We ran PBE on CGe2Sn2 (Cm, No. 8) and found that its volume of the conventional unit cell is 452.1 Å³ and its number of atoms in the cell is 20.
When HfSi2C2Sn (P3m1) is calculated with PBEsol, the unit-cell volume (6 atoms) is 88.80 Å³.